DFT results

| Formula | Space group | Method | Theoretical lowest direct bandgap [eV] | Theoretical E_g (with SOC) [eV] |
|---|---|---|---|---|
| CdTl2RbCl5 | Immm, no. 71 | r2SCAN+rVV10 | 3.61 | 3.35 |